First-principles data

N2O4 in P-1, electrons by HSE06 + spin-orbit coupling -> max. power factor/τ (T = 300 K) 12 ×10¹⁰ W/(m K² s), max. power factor/τ (T = 600 K) 24 ×10¹⁰ W/(m K² s), max. power factor/τ (T = 900 K) 30 ×10¹⁰ W/(m K² s)
orthorhombic AuNa2As in Cmcm, conduction-band electrons by HSE06 + spin-orbit coupling -> max. power factor/τ (T = 300 K) 6.6 ×10¹⁰ W/(m K² s), max. power factor/τ (T = 600 K) 19 ×10¹⁰ W/(m K² s), max. power factor/τ (T = 900 K) 35 ×10¹⁰ W/(m K² s)